Within MVS, orthorhombic Au-Ag-Sn compound Au2Ag2Sn3 [No. 38] is found to have a D(E) averaged from about 0.2 eV below to about 0.2 eV above E_F of 0.333 states/eV per atom.
tetragonal lithium calcium uranium fluoride (LiCaUF8) [No. 82] was studied in r²SCAN+U, where its B/G equals 4.29, its v_l equals 3.58 km/s, its transverse wave speed c_T equals 1.51 km/s, its average acoustic velocity equals 1.71 km/s, its Θ_D equals 213 K and its minimum lattice thermal conductivity equals 0.65 W m-1 K-1.
Within DFT-r2SCAN, orthorhombic zinc chromium titanium sulfide (ZnCrTiS4) [No. 74] (at 600 K) is found to have a cutoff frequency for 50% of the phonon heat transport in 100 nm grains of 68 cm-1 and a cutoff frequency for 90% of the phonon heat transport in 100 nm grains of 164 cm-1.
Within DFT-r2SCAN, a He_i center in monoclinic zirconium nitride (Zr5N2) [No. 15] is found to have a He binding energy (one added atom) of -2.36 eV, a ΔV_rel(He_i) of 4.8 Å³ and a net cell magnetic moment change ΔM for one added He atom of 0.00 μB.
Within r²SCAN+rVV10, rock-salt calcium monoselenide is found to have a per-axis rms displacement of Ca atoms from equilibrium at 0 K of 0.051 Å and a per-axis rms displacement of Se atoms from equilibrium at 0 K of 0.043 Å.
Within DFT (LDA), rhombohedral BaIrF6 (barium hexafluoroiridate(IV)) [No. 166] (-0.75% biaxial strain in the (11-20) plane) is found to have a net magnetization of 0.1 μ_B/atom.
Within r²SCAN+rVV10, rhombohedral hafnium molybdenum sulfide (HfMoS4) [No. 160] (remark: doubtful: it includes the strain energy of another functional's geometry) is found to have a formation energy per atom of -1.3 eV atom⁻¹.
Within DFT-r2SCAN, half-Heusler TiCoAs [No. 216] (at 600 K) is found to have an upper cut-off frequency enclosing 50% of the integrated spectral thermal conductivity κ(ω) of 135 cm-1 and an upper cut-off frequency enclosing 90% of the integrated spectral thermal conductivity κ(ω) of 229 cm-1.